compound	symmetry	theory	result
Ti4Nb3Pt2	P-3m1	r2SCAN meta-GGA	imaginary dielectric function ε_2 (interband only) at 3 eV 16; imaginary dielectric function ε_2 (interband only) at 5 eV 11
BaAg2AuZn	Imm2	r2SCAN meta-GGA	imaginary dielectric function ε_2 (interband only) at 0.5 eV 42; imaginary dielectric function ε_2 (interband only) at 0.75 eV 30; imaginary dielectric function ε_2 (interband only) at 1 eV 31; imaginary dielectric function ε_2 (interband only) at 1.25 eV 25; imaginary dielectric function ε_2 (interband only) at 1.5 eV 23; imaginary dielectric function ε_2 (interband only) at 2 eV 13
Hf3IrAl3Si2	P-62m, #189	r2SCAN meta-GGA	imaginary dielectric function ε_2 (interband only) at 3 eV 20; imaginary dielectric function ε_2 (interband only) at 5 eV 11
Ba2AuIn	P21/m	r2SCAN meta-GGA	imaginary dielectric function ε_2 (interband only) at 3 eV 6.4; imaginary dielectric function ε_2 (interband only) at 5 eV 5.0
KTh2Se6	Immm, #71	r2SCAN+rVV10	imaginary dielectric function ε_2 (interband only) at 3 eV 2.1; imaginary dielectric function ε_2 (interband only) at 5 eV 5.3
TaNb2Pd	Cmmm, #65	r2SCAN meta-GGA	imaginary dielectric function ε_2 (interband only) at 3 eV 16; imaginary dielectric function ε_2 (interband only) at 5 eV 14
Ca2Ni3AlSi4	P-4m2, #115	r2SCAN meta-GGA	imaginary dielectric function ε_2 (interband only) at 0.5 eV 68; imaginary dielectric function ε_2 (interband only) at 0.75 eV 34; imaginary dielectric function ε_2 (interband only) at 1 eV 24; imaginary dielectric function ε_2 (interband only) at 1.25 eV 19; imaginary dielectric function ε_2 (interband only) at 1.5 eV 14; imaginary dielectric function ε_2 (interband only) at 2 eV 9.9
Ni2Zn3In	P6/mmm	r2SCAN meta-GGA	imaginary dielectric function ε_2 (interband only) at 3 eV 17; imaginary dielectric function ε_2 (interband only) at 5 eV 7.4
BaYbMgAs2	Cmc21, #36	r2SCAN+rVV10	imaginary dielectric function ε_2 (interband only) at 0.5 eV 9.6; imaginary dielectric function ε_2 (interband only) at 0.75 eV 7.1; imaginary dielectric function ε_2 (interband only) at 1 eV 4.3; imaginary dielectric function ε_2 (interband only) at 1.25 eV 2.6; imaginary dielectric function ε_2 (interband only) at 1.5 eV 2.6; imaginary dielectric function ε_2 (interband only) at 2 eV 2.5
Y4RuIn2	C2/m, #12	r2SCAN meta-GGA	imaginary dielectric function ε_2 (interband only) at 0.5 eV 66; imaginary dielectric function ε_2 (interband only) at 0.75 eV 43; imaginary dielectric function ε_2 (interband only) at 1 eV 28; imaginary dielectric function ε_2 (interband only) at 1.25 eV 21; imaginary dielectric function ε_2 (interband only) at 1.5 eV 20; imaginary dielectric function ε_2 (interband only) at 2 eV 17
Au6Zn2Al	C2/m, #12	r2SCAN meta-GGA	imaginary dielectric function ε_2 (interband only) at 3 eV 9.1; imaginary dielectric function ε_2 (interband only) at 5 eV 4.5
Zr4PtN2	Cmcm, #63	r2SCAN meta-GGA	imaginary dielectric function ε_2 (interband only) at 0.5 eV 56; imaginary dielectric function ε_2 (interband only) at 0.75 eV 45; imaginary dielectric function ε_2 (interband only) at 1 eV 31; imaginary dielectric function ε_2 (interband only) at 1.25 eV 26; imaginary dielectric function ε_2 (interband only) at 1.5 eV 21; imaginary dielectric function ε_2 (interband only) at 2 eV 16
Sr2Ag2Sn3	C2/m, #12	r2SCAN meta-GGA	imaginary dielectric function ε_2 (interband only) at 0.5 eV 57; imaginary dielectric function ε_2 (interband only) at 0.75 eV 38; imaginary dielectric function ε_2 (interband only) at 1 eV 33; imaginary dielectric function ε_2 (interband only) at 1.25 eV 25; imaginary dielectric function ε_2 (interband only) at 1.5 eV 21; imaginary dielectric function ε_2 (interband only) at 2 eV 16
TiV2Si6	C222, #21	r2SCAN meta-GGA	imaginary dielectric function ε_2 (interband only) at 3 eV 15; imaginary dielectric function ε_2 (interband only) at 5 eV 25
C14 CaAl2	P63/mmc	r2SCAN meta-GGA	imaginary dielectric function ε_2 (interband only) at 0.5 eV 108; imaginary dielectric function ε_2 (interband only) at 0.75 eV 57; imaginary dielectric function ε_2 (interband only) at 1 eV 34; imaginary dielectric function ε_2 (interband only) at 1.25 eV 27; imaginary dielectric function ε_2 (interband only) at 1.5 eV 17; imaginary dielectric function ε_2 (interband only) at 2 eV 16
NbCuP2	Pnma, #62	r2SCAN meta-GGA	imaginary dielectric function ε_2 (interband only) at 0.5 eV 41; imaginary dielectric function ε_2 (interband only) at 0.75 eV 36; imaginary dielectric function ε_2 (interband only) at 1 eV 38; imaginary dielectric function ε_2 (interband only) at 1.25 eV 30; imaginary dielectric function ε_2 (interband only) at 1.5 eV 26; imaginary dielectric function ε_2 (interband only) at 2 eV 20